First-principles data

[PET-OMAD-S+D3(BJ) (machine-learned potential)] C2FKO6Pb2 in P6_3/mmc: volume of the conventional unit cell (Z = 2) = 325.0 Å³, volume per atom = 13.54 Å³
[N12] Ca2MoN4Sr in Pmn2_1: unit-cell volume = 272.4 Å³, number of atoms in the cell = 16
[Stillinger-Weber (force field)] Hg2Se3Zn in Imm2: unit-cell volume = 314.7 Å³, number of formula units Z = 2, volume per atom = 26.22 Å³
[r2SCAN+rVV10] Tl4Tb3TmS8 in R-3m: unit cell volume (hexagonal axes, 48 atoms) = 1231 Å³
[PET-OMAD-S+D3(BJ) (machine-learned potential)] Li8O8SnZr in Amm2: unit cell volume (36 atoms) = 360.9 Å³
[TM] CGaNbTi in P-6m2: unit cell volume = 110.1 Å³, number of atoms in the cell = 8
[DFT (PBEsol)] Au4In4Ni3PdPt4 in I4mm: unit cell volume = 501.8 Å³, number of formula units Z = 2
[PET-OMAD-S+D3(BJ) (machine-learned potential)] Al4As3Ga2Sb3 in P3m1: cell volume V = 300.9 Å³, number of atoms in the cell = 12, volume per atom = 25.07 Å³
[DFT (PBEsol)] BeSe4Zn3 in I-42m: volume of the unit cell = 334.3 Å³, number of formula units Z = 2
[r2SCAN meta-GGA] CaO3Rh in R-3: volume of the unit cell (hexagonal axes, Z = 6) = 372.0 Å³
[DFT (PBE)] Co6NbTi in P-6m2: conventional cell volume (Z = 1) = 93.69 Å³
[TPSS] Ag2HfTeO6 in R3: volume of the conventional unit cell (hexagonal axes) = 423.2 Å³, number of formula units Z = 3
[rVV10+U] cubic HfO2 in Fm-3m: volume of the unit cell = 134.2 Å³, number of atoms in the cell = 12
[r2SCAN+U] MoO7Sr3Ti in Imm2: unit-cell volume (Z = 2) = 319.9 Å³, volume per atom = 13.33 Å³
[r2SCAN+rVV10] BiBr6KNa2 in R3: volume of the unit cell (hexagonal axes) = 983.4 Å³, number of formula units Z = 3
[DFT (PBEsol)] CuNbSn in Pnma: cell volume V (Z = 4) = 201.1 Å³, volume per atom = 16.76 Å³
[MACE-MPA-0 (machine-learned potential)] Ge2Si3Sn in P3m1: cell volume = 283.6 Å³, number of atoms in the cell = 12
[rev-vdW-DF2] AgBiZn in Cmcm: conventional cell volume (12 atoms) = 268.4 Å³
[DFT (PBEsol)] CoMn in Pmma: cell volume V = 40.28 Å³, number of formula units Z = 2
[PET-OMat-S (machine-learned potential)] Ga2STe in R-3m: unit cell volume (hexagonal axes) = 267.1 Å³, number of atoms in the cell = 12
[r2SCAN meta-GGA] Al2S3 in C2/c: volume of the conventional unit cell = 356.9 Å³, number of atoms in the cell = 20
[PET-OMat-S (machine-learned potential)] YPt4Ag in F-43m: volume of the conventional unit cell (Z = 4) = 434.2 Å³
[HSE06 hybrid DFT] MnO6Pt3 in Cmmm (remark: not the ground state): unit cell volume (Z = 2) = 225.5 Å³
[r2SCAN+rVV10] BeCdSn2As4 in I-4: volume of the unit cell = 396.8 Å³, number of formula units Z = 2